First-principles data

Q: What does r2SCAN give for Sc2PdGa8 [P4/mmm]?
A: The bare Drude plasma energy is 5.53 eV, the minimum unscreened ħω_p over polarizations is 3.91 eV, the lowest-energy plasmon is 14.53 eV, the plasmonic figure of merit −ε′/ε″ at 633 nm is 0.10, the opaque-surface solar absorptance α_sol is 33 % and the daylight transmittance of a 10 nm film is 14 %.

Q: What does BEEF-vdW give for ordered Sc2AgIn0.5Al0.5 [R-3m]?
A: The density of electronic states g(E) within roughly 0.2 eV on either side of the Fermi level is 0.888 states/eV per atom.

Q: What does r2SCAN+U give for Mg3MnVO5 [Cm]?
A: The average volume per atom is 10 Å³/atom.

Q: What does r2SCAN give for Ni3Rh [Pm-3m]?
A: The average volume per atom is 12 Å³/atom.

Task: estimate the r2SCAN+D3(BJ) result for HfTiSe4 [P2/m] (at 1 GPa) (remark: doubtful: the gap is so narrow that the bands may be crossed or inverted).
Answer: calculated minimum vertical band gap 0.192 eV

Task: estimate the HSE06 result for W3TiC2Ge2 [P3m1].
Answer: average volume per atom 13 Å³/atom

Q: What does optB88-vdW give for Mg2Zn3Al2(110) surface [C2/m] (11.1 Å thin film)?
A: The WF is 3.9 eV.

Task: estimate the r2SCAN + spin-orbit coupling result for electrons in 4H-ZnSe [P63mc].
Answer: maximum power factor divided by relaxation time at room temperature 1.4 ×10¹⁰ W/(m K² s), maximum power factor divided by relaxation time at 600 K 3.9 ×10¹⁰ W/(m K² s) and maximum power factor divided by relaxation time at 900 K 7.0 ×10¹⁰ W/(m K² s)